Computed values

When CaMgAuAl(001) in C2/m (7.6 Å thick layer) is calculated with GGA-PBEsol, the mean density of states in a window of roughly ±0.2 eV centred on E_F is 0.553 states/eV per atom.